DFT results

* C16H32CoN2O16P4 in P-1: r2SCAN+rVV10 valence band edge splitting ΔEv between spin channels 0.99 eV, energy separation between the spin-up and spin-down conduction band minima 1.32 eV
* SrUO3 in Pnma: r2SCAN+U valence band edge splitting ΔEv between spin channels 2.98 eV, energy separation between the spin-up and spin-down conduction band minima 0.96 eV